First-principles data

hexagonal C3Nb4Si [P63/mmc, no. 194] by r2SCAN+rVV10 -> enthalpy of formation -0.6 eV atom⁻¹
monoclinic Ni3PtSi4 [P21/m, no. 11], Pt 4f core level, reference: platinum, in space group 225 by r2SCAN -> binding energy EB (EF = 0) 73.12 eV, binding energy shift ΔEB 2.05 eV, initial-state shift 1.26 eV, final-state contribution to the CLS 0.79 eV
cubic InIrMgNi [F-43m, no. 216] by r2SCAN -> ε2 at 3 eV excluding the intraband (Drude) term 8.5, ε2 at 5 eV excluding the intraband (Drude) term 6.8
Mn2Ni3IrGa2 [P-4m2] by r2SCAN -> magnitude of the spin contribution to the manganese magnetic moment in the presence of SOC 3.65 μB, magnitude of the spin contribution to the iridium magnetic moment in the presence of SOC 0.35 μB, total ms (with SOC) 9.47 μB per formula unit
monoclinic CuGaSSe [Cc, no. 9] by r2SCAN -> hole effective mass at 14° from the normal to the bc plane 0.32 mₑ, effective mass of holes in the b direction 1.0 mₑ, hole mass 14° off the c-axis 1.8 mₑ
cubic Cr3IrN [Pm-3m, no. 221] by r2SCAN -> bulk modulus 194 GPa
CrMnRu4Ga2 [P4/mmm] by r2SCAN -> 3d orbital population per Cr atom (occupied states) 4.8, chromium 3d band centre (filled states only, Fermi level at zero) -1.82 eV, 3d orbital population per Mn atom (occupied states) 5.5, manganese 3d band centre (filled states only, Fermi level at zero) -2.59 eV, 4d orbital population per Ru atom (occupied states) 7.4, ruthenium 4d band centre (filled states only, Fermi level at zero) -2.34 eV
monoclinic BiLa2Rb3Te6 [C2/m, no. 12] by r2SCAN+rVV10 -> Bi quadrupolar coupling constant CQ (absolute value) 83.3 MHz, position of the highest-frequency peak in the bismuth NQR spectrum 13.9 MHz
tetragonal CaTe2 [I4/mcm, no. 140] by r2SCAN+rVV10 shifted to the HSE06 gap -> ordinary-ray index of refraction at a wavelength of 589 nm 4.63, refractive index along the c axis at 589 nm 2.98
hexagonal Bi3MnZr5 [P-62m, no. 189] by r2SCAN -> magnitude of the spin contribution to the manganese magnetic moment in the presence of SOC 3.33 μB
orthorhombic Al3InP2Sb2 [Cmm2, no. 35] by GW (G0W0@HSE06) -> calculated Eg^dir 1.260 eV
C18H15CrNO3 [P-1], F on O's site, site 2i at 0.41 0.1 0.03 by r2SCAN+rVV10 with HSE06 band edges -> emission linewidth at 300 K for electron capture by the +1 charge state 0.70 eV